First-principles data

Compound	Space group	System	Method	Remark	Result
SrCu3Hf4O12	Im-3	-	r²SCAN+U	-	shortest Cu–O distance 1.99 angstrom; shortest Hf–O distance 2.09 angstrom; shortest Sr–O distance 2.74 angstrom
AlTi3N2 MAX phase	-	double counting: following, bands: r2scan, kelvin: 600, wavelength: 5000	r²SCAN+DMFT at 600 K with no U on the anions, paramagnetic, from the conductivity under 0.5 eV	-	plasma energy from the DMFT conductivity integrated up to 0.5 eV 3.38 eV
Ba5Rh3	P63/mcm	-	DFT-r2SCAN	-	reflectance at 450 nm 50 %; reflectance at 550 nm 50 %; reflectance at 633 nm 52 %; reflectance at 650 nm 53 %
TiCo6Al5	Cmmm	-	DFT-r2SCAN	-	elastic modulus c11 358 GPa; elastic modulus c12 55.3 GPa; elastic modulus c13 107 GPa; elastic modulus c22 359 GPa; elastic modulus c23 106 GPa; elastic modulus c33 351 GPa
CeHgF6	Fm-3m	-	DFT-r2SCAN	-	hull distance 81 meV per atom; cohesive energy Ec 4.24 eV atom⁻¹; mass per unit volume 4.29 g/cc; ΔEf with SOC -3.017 eV atom⁻¹
ScCuZn3	P21/m	-	DFT-r2SCAN	-	atomic volume 15.2 Å³ per atom
Mn2Hf3Si4	C2/m	+1.5% biaxial strain in the (001) plane	PET-OMAD-S (machine-learned potential)	-	atomic volume 15.3 Å³ per atom
MgZr6In	Pm-3	-	DFT-r2SCAN	metallic, and in good metals electrons carry most of the heat	Pugh's ratio B/G 1.86; P-wave velocity VP 5.01 km/s; speed of sound (transverse waves) 2.80 km/s; Debye-averaged speed of sound 3.12 km/s; θ_Debye 329 K; theoretical minimum κL 0.74 W m-1 K-1
MnSnTe2	R-3m	-	r²SCAN+rVV10	-	logarithmic volume derivative of the magnetic moment 0.18; bulk modulus (K) 50.5 GPa
Ni3Cu	Pmmm	-	DFT-r2SCAN	-	free-carrier plasma frequency 6.24 eV; r.m.s. Fermi speed 3.78 ×10⁵ m/s; electrical resistivity times electron MFP 6.93 ×10⁻¹⁶ Ω m²; plasma frequency along the direction where it is lowest 6.08 eV; maximum plasma frequency 6.51 eV; product of resistivity and electron mean free path along the most favourable axis 5.86 ×10⁻¹⁶ Ω m²
AgMn3O8	C2/m	-	r²SCAN+U	-	net magnetic moment μ 0.50 μ_B/atom
O in place of P at the interface of Au(001) on InP(001)	-	1.43×10¹⁴ per cm²	DFT-HSE06	an idealized interface; the same calculation in r2SCAN failed its lab check on Si and Ge	electron Schottky barrier height 0.25 eV; φB,p 1.10 eV